Compound & Symmetry & Method & Energy above hull [meV/atom] & Cohesive energy [eV/atom] & States at Fermi level [per eV per atom] & Unenhanced Sommerfeld coefficient [mJ/(mol K²)] & Density [g/cm³] \\
\hline
Mo2Ga2C & P63/mmc & DFT (r2SCAN) & 22 & 5.06 & 0.35 & 4.15 & 7.89 \\